Computed values

Al1 Fe2 Ta1 in Cm, monoclinic by DFT (r2SCAN) -> unit-cell volume 327.8 Å³, number of atoms in the cell 24
H6 S1 Si2 in Pnn2, orthorhombic by r2SCAN+rVV10 -> unit-cell volume 240.8 Å³, number of formula units Z 2
IrGe4 in Ccce by PET-MAD-S 1.6 (machine-learned potential) (remark: doubtful: it relaxed to a cell whose proportions differ from the given one's by over 8%) -> unit-cell volume 346.6 Å³, number of formula units Z 4
ordered AlP$_{0.6}$As$_{0.4}$ in Imm2, orthorhombic by DFT (PBEsol) -> unit-cell volume (20 atoms) 428.0 Å³, volume per atom 21.40 Å³
Co3 Ta1 in P6$_3$/mmc, hexagonal by hybrid DFT (HSE06) -> unit-cell volume 91.97 Å³, number of atoms in the cell 8
Ba3 O9 Re2 in R$\bar{3}$m, rhombohedral by hybrid DFT (HSE06) -> unit-cell volume (hexagonal axes) 591.4 Å³, number of formula units Z 3
HoScRu2B4 in Pmn21 by DFT (r2SCAN) -> unit-cell volume (Z = 2) 188.2 Å³
Ca2 Mg1 Pd1 in P4/mmm, tetragonal by DFT (r2SCAN) -> unit-cell volume 105.1 Å³, number of atoms in the cell 4
N3 Sr3 Ta1 in Cmcm, orthorhombic by DFT (PBEsol) -> unit-cell volume (28 atoms) 550.8 Å³, volume per atom 19.67 Å³
Nb5Ag2 in I4/mmm by PET-OMat-S (machine-learned potential) -> unit-cell volume (Z = 2) 254.9 Å³
4H-SiC by DFT (r2SCAN) -> unit-cell volume (Z = 4) 83.04 Å³
Au1 Cu1 Mg2 in P4/mmm, tetragonal by DFT-LDA -> unit-cell volume 62.50 Å³, number of formula units Z 1, volume per atom 15.63 Å³